{"formula": "Ca5AgIn4", "sg": "P4/mmm", "xc": "r²SCAN", "energy above hull [meV/atom]": 15, "cohesive energy [eV/atom]": 2.80, "states at Fermi level [per eV per atom]": 0.48, "unenhanced Sommerfeld coefficient [mJ/(mol K²)]": 11.2, "density [g/cm³]": 4.61}
{"formula": "half-Heusler LiMgBi", "xc": "GGA-PBEsol", "lowest optical phonon at the zone centre (negative if imaginary) [cm⁻¹]": 200.4, "mean linear thermal expansion coefficient at 300 K [10⁻⁶/K]": 17.10, "mean Grüneisen parameter at 300 K": 1.160, "heat capacity at constant pressure at 300 K [J/(mol K)]": 70.95, "entropy at 298.15 K [J/(mol K)]": 105.18}
{"formula": "Mg5Ag4Sn", "sg": "P4/mmm", "xc": "r²SCAN", "energy above hull [meV/atom]": 34, "cohesive energy [eV/atom]": 2.51, "states at Fermi level [per eV per atom]": 0.27, "unenhanced Sommerfeld coefficient [mJ/(mol K²)]": 6.4, "density [g/cm³]": 5.83, "formation energy with spin-orbit coupling [eV/atom]": -0.177}
{"formula": "Hf2TiAg", "sg": "P4/mmm", "xc": "r²SCAN", "energy above hull [meV/atom]": 62, "cohesive energy [eV/atom]": 5.09, "states at Fermi level [per eV per atom]": 0.79, "unenhanced Sommerfeld coefficient [mJ/(mol K²)]": 7.48, "density [g/cm³]": 10.9, "formation energy with spin-orbit coupling [eV/atom]": -0.017}
{"formula": "ZrTi2Mn", "sg": "P4/mmm", "xc": "r²SCAN", "energy above hull [meV/atom]": 60, "cohesive energy [eV/atom]": 4.58, "states at Fermi level [per eV per atom]": 1.05, "unenhanced Sommerfeld coefficient [mJ/(mol K²)]": 9.88, "density [g/cm³]": 6.04}
{"formula": "BaRh2Sb2", "sg": "P4/nmm", "xc": "r²SCAN", "energy above hull [meV/atom]": 39, "cohesive energy [eV/atom]": 4.38, "states at Fermi level [per eV per atom]": 0.66, "unenhanced Sommerfeld coefficient [mJ/(mol K²)]": 7.85, "density [g/cm³]": 8.39, "formation energy with spin-orbit coupling [eV/atom]": -0.777}
{"formula": "V3Fe5B2", "sg": "P4/mbm", "xc": "r²SCAN", "energy above hull [meV/atom]": 249, "cohesive energy [eV/atom]": 5.14, "states at Fermi level [per eV per atom]": 0.38, "unenhanced Sommerfeld coefficient [mJ/(mol K²)]": 8.8, "density [g/cm³]": 7.44}
{"formula": "Pd2PtBi", "sg": "P4/mmm", "xc": "r²SCAN", "energy above hull [meV/atom]": 67, "cohesive energy [eV/atom]": 4.18, "states at Fermi level [per eV per atom]": 0.87, "unenhanced Sommerfeld coefficient [mJ/(mol K²)]": 8.20, "density [g/cm³]": 14.73, "formation energy with spin-orbit coupling [eV/atom]": -0.065}
{"formula": "RaPt2O6", "sg": "P-31m", "xc": "r²SCAN", "energy above hull [meV/atom]": 18, "cohesive energy [eV/atom]": 4.44, "states at Fermi level [per eV per atom]": 0.09, "unenhanced Sommerfeld coefficient [mJ/(mol K²)]": 1.89, "density [g/cm³]": 8.28, "formation energy with spin-orbit coupling [eV/atom]": -1.153}
{"formula": "Ba6Te3SeBr2", "sg": "C2/m", "xc": "r2SCAN+rVV10", "energy above hull [meV/atom]": 10, "cohesive energy [eV/atom]": 4.31, "states at Fermi level [per eV per atom]": 0.35, "unenhanced Sommerfeld coefficient [mJ/(mol K²)]": 10.0, "density [g/cm³]": 5.11, "formation energy with spin-orbit coupling [eV/atom]": -2.094}
{"formula": "HfNi14Ga", "sg": "P4/mmm", "xc": "r²SCAN", "energy above hull [meV/atom]": 63, "cohesive energy [eV/atom]": 4.78, "states at Fermi level [per eV per atom]": 1.08, "unenhanced Sommerfeld coefficient [mJ/(mol K²)]": 40.6, "density [g/cm³]": 9.89, "formation energy with spin-orbit coupling [eV/atom]": -0.132}
{"formula": "Sc2TiO", "sg": "P63/mmc", "xc": "PBEsol+DMFT", "electronic heat capacity coefficient γ [mJ/(mol K²)]": 8.876}
{"formula": "A15 Mo3Al", "sg": "Pm-3n", "xc": "r²SCAN", "isochoric heat capacity (50 K) [J/(mol K)]": 12.0, "isochoric heat capacity (100 K) [J/(mol K)]": 45.6, "isochoric heat capacity (200 K) [J/(mol K)]": 78.8, "isochoric heat capacity (298 K) [J/(mol K)]": 89.2, "isochoric heat capacity (600 K) [J/(mol K)]": 96.8, "isochoric heat capacity (1000 K) [J/(mol K)]": 98.8}
{"formula": "VIr3", "sg": "P63/mmc", "xc": "PBEsol+DMFT", "electronic heat capacity coefficient γ [mJ/(mol K²)]": 3.856}
{"formula": "SrGeRuO5", "sg": "C2/c", "xc": "r²SCAN", "vibrational entropy (50 K) [J/(mol K)]": 10.4, "vibrational entropy (100 K) [J/(mol K)]": 38.4, "vibrational entropy (200 K) [J/(mol K)]": 101.6, "vibrational entropy (298 K) [J/(mol K)]": 156.0, "vibrational entropy (600 K) [J/(mol K)]": 274.4, "vibrational entropy (1000 K) [J/(mol K)]": 371.2}
{"formula": "Ca4NiCo3", "sg": "Pmm2", "xc": "PBEsol+DMFT", "electronic heat capacity coefficient γ [mJ/(mol K²)]": 78.184}